Computed values

When SiBiSe3 (P-31m) is calculated with optB88-vdW, the unit cell volume (Z = 2) is 285.6 Å³.
We ran r2SCAN+U on cobalt technetium fluoride (CoTcF6) (R-3) and found that its unit-cell volume (hexagonal axes, Z = 3) is 314.2 Å³ and its volume per atom is 13.09 Å³.
When mercury telluride (HgTe) (Pm-3m) is calculated with PBE, the unit-cell volume is 55.19 Å³, the number of atoms in the cell is 2 and the volume per atom is 27.60 Å³.
When SbGaN2 (P3m1) is calculated with PBEsol, the unit cell volume is 63.20 Å³, the number of formula units Z is 1 and the volume per atom is 15.80 Å³.
When Sr2Ge2Sb (P4/mbm) is calculated with r2SCAN+rVV10, the unit cell volume (Z = 2) is 276.2 Å³ and the volume per atom is 27.62 Å³.
We ran PBEsol on indium aluminum antimonide (InAl4Sb5) (R3m) and found that its volume of the conventional unit cell (hexagonal axes) is 910.3 Å³ and its number of formula units Z is 3.
We ran r2SCAN on manganese cobalt arsenide (MnCo2As) (P4/nmm) and found that its conventional cell volume is 211.5 Å³ and its number of atoms in the cell is 16.
We ran PBE on β-Ga2O3 (C2/m) and found that its unit cell volume is 219.2 Å³ and its number of atoms in the cell is 20.
We ran WC on rock-salt TaC (Fm-3m) and found that its cell volume V is 88.12 Å³ and its number of formula units Z is 4.
When scandium aluminum nitride (ScAlN2) (P3m1) is calculated with r2SCAN, the cell volume V is 49.58 Å³, the number of formula units Z is 1 and the volume per atom is 12.39 Å³.
When cobalt tantalum niobium oxide (CoTaNbO6) (P4_2nm) is calculated with r2SCAN+U, the unit-cell volume (Z = 2) is 206.6 Å³.
We ran PBEsol on ruthenium manganese oxide (RuMnO4) (Pmmm) and found that its unit cell volume (12 atoms) is 117.0 Å³.
We ran revPBE+D3 on antifluorite Na2Se and found that its unit cell volume is 297.8 Å³, its number of atoms in the cell is 12 and its volume per atom is 24.82 Å³.
We ran PBEsol on zinc mercury tungsten oxide (ZnHgWO4) (Cc) and found that its unit cell volume is 410.7 Å³, its number of formula units Z is 4 and its volume per atom is 14.67 Å³.
When Au (I4/mmm) is calculated with PET-OMat-S (machine-learned potential) (remark: doubtful: it relaxed to a cell whose proportions differ from the given one's by over 8%), the unit cell volume (2 atoms) is 36.03 Å³.
We ran PBEsol on AgHg2GaSe2S2 (Fmm2) and found that its volume of the conventional unit cell is 794.1 Å³, its number of atoms in the cell is 32 and its volume per atom is 24.82 Å³.